Computed values

Ni2PdF8 (C2/m) / r2SCAN+U / largest spin moment within a sphere 1.72 μB
CoGaAl2 (Cmcm) / DFT-r2SCAN / unscreened plasma energy of free electrons 3.11 eV / least unscreened plasma energy over polarisations 2.82 eV / sunlight absorbed by an opaque piece 43 % / daylight through a 10 nm film 15 % / mean interband ε2 from 800 to 2500 nm 37